When BN (space group F-43m) (-2% biaxial strain in the (111) plane) is calculated with DFT (PBEsol), the cell length a is 3.564 angstrom, the ρ is 3.643 g/cm³, the ⟨dNN⟩ is 1.536 angstrom, the minimum first-shell distance around N is 1.536 angstrom, the longest N bond length in the first coordination shell is 1.564 angstrom and the ε⊥ (normal to the (111) plane) is 0.333 %. As measured, unstrained BN (cubic, F-43m) has a density of 3.49 g/cm³ (polycrystal, compact pressed at 2440 C, no residual graphitic BN, water immersion). As measured, unstrained BN (zincblende, F-43m) has a = 3.62 Å (298 K). We ran revTPSS on chalcopyrite InAgSe2 and found that its cell length a is 6.142 angstrom and its lattice constant c is 11.888 angstrom. Experiment gives it a = 6.09 Å (298 K). When Zr4PdPt3Ge4 (space group Pm) is calculated with r2SCAN meta-GGA, the cell length a is 6.696 angstrom, the cell length b is 3.983 angstrom, the lattice constant c is 7.705 angstrom, the ρ is 10.89 g/cm³, the ⟨dNN⟩ is 2.619 angstrom and the angle between the a and c axes of the conventional cell is 90.17 degrees. We ran r2SCAN meta-GGA on a substitutional Nb impurity at the Al site in FeSi-type AlPd (1-in-16 replacement) and found that its cell length a is 4.887 angstrom, its mean distance between the dopant and its 7 nearest neighbours is 2.664 angstrom and its per-atom volume change ΔV/V0 is 1.414 %. When monoclinic Ni2Ag2Cu3Al3 intermetallic (space group Cm, No. 8) (P = 12 GPa) is calculated with r2SCAN meta-GGA, the cell length a is 12.20 angstrom, the cell length b is 3.807 angstrom, the lattice constant c is 5.906 angstrom, the ρ is 7.849 g/cm³, the ⟨dNN⟩ is 2.373 angstrom and the minimum first-shell distance around Cu is 2.281 angstrom. We ran r2SCAN meta-GGA on monoclinic V5Se2S2 (space group C2/m, No. 12) (+3.6% (001) biaxial strain) and found that its cell length a is 13.16 angstrom, its cell length b is 3.362 angstrom, its lattice constant c is 8.885 angstrom, its ρ is 5.634 g/cm³, its ⟨dNN⟩ is 2.433 angstrom and its minimum first-shell distance around S is 2.376 angstrom. We ran r2SCAN meta-GGA on a substitutional Se impurity at the N site in hexagonal molybdenum nitride MoN2 (space group P-6m2, No. 187) (1-in-36 replacement) and found that its cell length a is 2.931 angstrom, its lattice constant c is 3.914 angstrom, its average distance from the impurity site to its closest neighbour is 1.693 angstrom and its per-atom volume change ΔV/V0 is 2.742 %. We ran r2SCAN meta-GGA on a substitutional C impurity at the N site (site 7 of 8) in monoclinic Al2Zn3Si3N8 (space group Pm, No. 6) (6.25% C-doped) and found that its cell length a is 5.388 angstrom, its cell length b is 3.059 angstrom, its lattice constant c is 10.28 angstrom, its mean distance between the dopant and its 4 nearest neighbours is 1.912 angstrom and its per-atom volume change ΔV/V0 is -0.319 %.